| crystal | symmetry | functional | lowest optical phonon at the zone centre (negative if imaginary) [cm⁻¹] | mean lattice thermal conductivity at 300 K [W/(m K)] | lattice thermal conductivity across the c axis at 300 K [W/(m K)] | lattice thermal conductivity along the c axis at 300 K [W/(m K)] | mean lattice thermal conductivity at 300 K with a single isotope of each element [W/(m K)] |
|---|---|---|---|---|---|---|---|
| In3GaP4 | R3m, #160 | DFT-r2SCAN | 46.90 | 35.25 | 35.46 | 34.82 | 35.71 |